## AlH3 (space group R-3c, No. 167), P = 20 GPa
DFT (PBEsol) results
electron effective mass: 0.33 m_e